Computed values

Within r2SCAN+rVV10, Ca₄LaY₃Se₈ (calcium lanthanum yttrium selenide) in R3̄m is found to have a ΔE_hull of 34 meV per atom, an E_coh per atom of 5.17 eV atom⁻¹, an electronic density of states at the Fermi level N(EF) of 0.40 per eV per atom, a band value of the electronic specific heat coefficient of 15.0 mJ/(mol K²) and a crystal density of 4.96 g cm⁻³. Within r2SCAN meta-GGA, Ba₂Pt₃O₈ (barium platinum oxide) in R3̄m is found to have a phonon contribution to the entropy (T = 50 K) of 29 J/(mol K), a phonon contribution to the entropy (T = 100 K) of 83 J/(mol K), a phonon contribution to the entropy (T = 200 K) of 187 J/(mol K), a phonon contribution to the entropy (T = 298 K) of 277 J/(mol K), a phonon contribution to the entropy (T = 600 K) of 472 J/(mol K) and a phonon contribution to the entropy (T = 1000 K) of 630 J/(mol K). Mg₂Pd₅Sn intermetallic in Pbam was studied in r2SCAN meta-GGA, where its ΔE_hull equals 0.0 meV per atom, its E_coh per atom equals 4.07 eV atom⁻¹, its electronic density of states at the Fermi level N(EF) equals 0.20 per eV per atom, its band value of the electronic specific heat coefficient equals 3.76 mJ/(mol K²), its crystal density equals 9.19 g cm⁻³ and its formation enthalpy with spin-orbit coupling equals -0.668 eV atom⁻¹. Within r2SCAN meta-GGA, AlBC in P6̄m2 is found to have a ΔE_hull of 146 meV per atom, an E_coh per atom of 5.84 eV atom⁻¹, an electronic density of states at the Fermi level N(EF) of 0.11 per eV per atom, a band value of the electronic specific heat coefficient of 0.78 mJ/(mol K²) and a crystal density of 2.88 g cm⁻³.